First-principles data

sulvanite-type copper tantalum selenide was studied in r2SCAN, where its cell volume per atom equals 22.8 A^3/atom.
BeAs2 (space group #141) was studied in r2SCAN, where its cell volume per atom equals 18.8 A^3/atom.